DFT results

[r²SCAN+rVV10 and r²SCAN] AgCuCdSiTe4 in #82: average electronic permittivity ε_el = 10.27
[r²SCAN] Lu3Ga5O12 garnet: average electronic permittivity ε_el = 3.88